Simulation summary

compound; symmetry; functional; result
tetragonal W8Fe; I4/mmm; r2SCAN; "energy above hull 92 meV/atom; cohesive energy 7.51 eV/atom; states at Fermi level 0.33 per eV per atom; unenhanced Sommerfeld coefficient 7.02 mJ/(mol K²); density 18.14 g/cm³; formation energy with spin-orbit coupling 0.097 eV/atom"
monoclinic Ac3OsBr3; P2_1/m; r2SCAN+rVV10; "energy above hull 7 meV/atom; cohesive energy 4.91 eV/atom; states at Fermi level 0.05 per eV per atom; unenhanced Sommerfeld coefficient 0.91 mJ/(mol K²); density 7.18 g/cm³; formation energy with spin-orbit coupling -1.373 eV/atom"
orthorhombic LaFeSi2; Pnma; r2SCAN; "energy above hull 35 meV/atom; cohesive energy 5.03 eV/atom; states at Fermi level 0.48 per eV per atom; unenhanced Sommerfeld coefficient 4.52 mJ/(mol K²); density 5.57 g/cm³"
tetragonal Sc2HfAl; P4/mmm; r2SCAN; "energy above hull 86 meV/atom; cohesive energy 4.70 eV/atom; states at Fermi level 0.91 per eV per atom; unenhanced Sommerfeld coefficient 8.60 mJ/(mol K²); density 5.80 g/cm³; formation energy with spin-orbit coupling -0.197 eV/atom"
orthorhombic Mg2AgAu5; Pbam; r2SCAN; "energy above hull 16 meV/atom; cohesive energy 3.29 eV/atom; states at Fermi level 0.28 per eV per atom; unenhanced Sommerfeld coefficient 5.20 mJ/(mol K²); density 13.69 g/cm³; formation energy with spin-orbit coupling -0.377 eV/atom"
tetragonal Nb2CoPt; P4/mmm; r2SCAN; "energy above hull 56 meV/atom; cohesive energy 6.18 eV/atom; states at Fermi level 0.78 per eV per atom; unenhanced Sommerfeld coefficient 7.36 mJ/(mol K²); density 11.86 g/cm³; formation energy with spin-orbit coupling -0.365 eV/atom"
orthorhombic HfCo6Ga6; Immm; r2SCAN; "energy above hull 16 meV/atom; cohesive energy 4.24 eV/atom; states at Fermi level 0.25 per eV per atom; unenhanced Sommerfeld coefficient 7.5 mJ/(mol K²); density 9.15 g/cm³; formation energy with spin-orbit coupling -0.258 eV/atom"
triclinic NiPdTe2; P-1; r2SCAN; "energy above hull 105 meV/atom; cohesive energy 3.51 eV/atom; states at Fermi level 0.47 per eV per atom; unenhanced Sommerfeld coefficient 4.44 mJ/(mol K²); density 7.86 g/cm³; formation energy with spin-orbit coupling -0.182 eV/atom"
trigonal Nb2CSe2; P-3m1; r2SCAN+rVV10; "energy above hull 9 meV/atom; cohesive energy 6.26 eV/atom; states at Fermi level 0.19 per eV per atom; unenhanced Sommerfeld coefficient 2.30 mJ/(mol K²); density 6.80 g/cm³"
hexagonal NbRu3; P6_3/mmc; r2SCAN; "energy above hull 56 meV/atom; cohesive energy 6.47 eV/atom; states at Fermi level 1.39 per eV per atom; unenhanced Sommerfeld coefficient 13.12 mJ/(mol K²); density 11.32 g/cm³"
hexagonal TbGa2; P6/mmm; r2SCAN; "energy above hull 0.0 meV/atom; states at Fermi level 0.36 per eV per atom; unenhanced Sommerfeld coefficient 2.55 mJ/(mol K²); density 7.93 g/cm³"
tetragonal ScZrCr4; I-4m2; r2SCAN; "energy above hull 157 meV/atom; cohesive energy 3.79 eV/atom; states at Fermi level 1.08 per eV per atom; unenhanced Sommerfeld coefficient 15.30 mJ/(mol K²); density 5.54 g/cm³"